crystal	symmetry	system	functional	superconducting critical temperature Tc (isotropic Migdal–Eliashberg, r2SCAN, with any spin–orbit coupling correction) [K]
Ba₂CdGa₇	P-4m2	-	isotropic Eliashberg theory in r2SCAN	0.1
Ti₄P₃S	P-3m1	spin-orbit: if heavy	isotropic Eliashberg theory in r2SCAN	0.0
CaCu₄P₂	P4₂/mnm	-	isotropic Eliashberg theory in r2SCAN	0.0